First-principles data

formula & symmetry & case & theory & Sommerfeld coefficient γ [mJ/(mol K²)] & experimental value \\
\hline
Ti6In2N & - & (111) film, about 10 Å thick (on the ordered crystal's own axes), with Sc for the outermost In & PBEsol+DMFT & 51.426 & - \\
MoN6Ti5 & P-62m & - & PBEsol+DMFT & 35.40 & - \\
InLaRu & P-62m & - & PBEsol+DMFT & 7.032 & - \\
AuIn4Ni & P4/mmm & - & PBEsol+DMFT & 5.436 & - \\
MoSi2W3 & Fmm2 & -2% [100] uniaxial strain & PBEsol+DMFT & 8.562 & - \\
niobium disilicide (NbSi2) & Cmcm & - & PBEsol+DMFT & 3.189 & NbSi2 (P6222): Sommerfeld coefficient = 3.45 mJ/(mol K²) (low-temperature specific heat) \\
AsMnTi & P-62m & - & PBEsol+DMFT & 15.264 & - \\
Rh3Co4Pt & Pmm2 & - & PBEsol+DMFT & 112.00 & - \\
Nb2Co & I4/mcm & - & PBEsol+DMFT & 7.167 & - \\
palladium silicide (Pd2Si) & Fm-3m & - & PBEsol+DMFT & 3.954 & Pd2Si (P-62m): Sommerfeld coefficient = 1.659 mJ/(mol K²) (low-temperature specific heat) \\
Mo2Ti2V & R-3m & - & PBEsol+DMFT & 20.645 & - \\
CoCu3Pt2 & Pmmm & biaxially strained by +0.5% in the (001) plane & PBEsol+DMFT & 51.516 & - \\